Calculated properties

At the LDA level, a two-dimensional crystal of 3R-MoSSe (4 layers thick) shows a cleaving energy of 0.4 J/m2.

At the PBE+D3 level, a sheet of Janus SnSSe in P3m1 (4 layers) shows a cleaving energy of 0.3 J/m2.

At the LDA level, a two-dimensional crystal of 2H-WSSe in P63mc (1 ML) shows a cleaving energy of 0.2 J/m2.

According to PBE+D3(BJ), a two-dimensional crystal of Sb2SeSTe in P2/m (1 ML) has a cleaving energy of 0.4 J/m2.

At the PBE+D3(BJ) level, a sheet of HfZrTaS6 in Cm (2 layers) shows a cleaving energy of 0.5 J/m2.

According to LDA, a two-dimensional crystal of Sb2SeTe2 in R3m (1 ML) has a cleaving energy of 0.4 J/m2.

According to LDA, a two-dimensional crystal of graphite (C) in P63/mmc (4 layers thick) has a cleaving energy of 0.1 J/m2.

According to PBE+D3(BJ), a two-dimensional crystal of BiSbS3 in Cm (1 ML) has a cleaving energy of 0.3 J/m2.

According to PBE+D3(BJ), a two-dimensional crystal of PtSSe in P21/m (3 layers thick) has a cleaving energy of 0.6 J/m2.

At the LDA level, a sheet of ZrSnS4 in C2/m (3 layers) shows a cleaving energy of 0.3 J/m2.

At the PBE+D3(BJ) level, a two-dimensional crystal of TiHfS2Se2 in Pm (2 layers thick) shows a cleaving energy of 0.5 J/m2.

According to PBE+D3(BJ), a two-dimensional crystal of WSTe in R3m (1 ML) has a cleaving energy of 0.7 J/m2.